Simulation summary

monoclinic MgSn(SO4)2 (space group No. 12) by HSE06 → computed least direct gap 5.62 eV, computed band gap with spin-orbit coupling 5.33 eV, computed least direct gap with spin-orbit coupling 5.55 eV
monoclinic FeSb2Se4 (space group No. 12) by r²SCAN+rVV10 → computed least direct gap 0.63 eV, computed band gap with spin-orbit coupling 0.54 eV
tetragonal ZnBeO2 (space group No. 122) by r2SCAN → computed least direct gap 3.37 eV
monoclinic C10H10Br2Cl6N2Sn (space group No. 14) by HSE06 → computed least direct gap 4.21 eV, computed band gap with spin-orbit coupling 4.21 eV, computed least direct gap with spin-orbit coupling 4.21 eV
monoclinic MgB12C2 (space group No. 15) by HSE06 → computed least direct gap 3.47 eV, computed band gap with spin-orbit coupling 3.28 eV
BaTaF7 (space group P21/m) by HSE06 → computed least direct gap 8.04 eV, computed band gap with spin-orbit coupling 7.94 eV, computed least direct gap with spin-orbit coupling 8.01 eV
C7H5NO5Sr (space group P-1) by HSE06 → computed least direct gap 4.36 eV, computed band gap with spin-orbit coupling 4.27 eV
PoSe2 (space group P-3m1) by HSE06+D3 → computed least direct gap 0.60 eV, density 7.47 g/cm³
monoclinic barium metasilicate (space group No. 14) by HSE06 → computed least direct gap 6.49 eV, computed band gap with spin-orbit coupling 6.48 eV
monoclinic FrSc5S8 (space group No. 12) by HSE06 → computed least direct gap 2.71 eV, computed band gap with spin-orbit coupling 2.53 eV, computed least direct gap with spin-orbit coupling 2.70 eV
beta-cadmium uranate by HSE06 → computed least direct gap 3.90 eV, computed band gap with spin-orbit coupling 3.49 eV
RbCuPdS5 (space group P21/m) by HSE06 → computed least direct gap 2.05 eV, computed band gap with spin-orbit coupling 2.01 eV